Calculated properties

Compound & Symmetry & Case & Theory & Remark & Result \\
\hline
beta-Ga2O3 & C2/m & pair made of the O vacancy and interstitial H & PBE0 & the atom fills the vacancy & (3+/1+) CTL above the VBM 2.64 eV \\
Ru3Al2Si3 & P-1 & Al on Ru's site, site 2i at 0.37 0.03 0.23 & r²SCAN with HSE06 band edges & further charges may be stable & (1+/0) CTL above the VBM 0.45 eV; (1+/0) CTL below the CBM 0.15 eV \\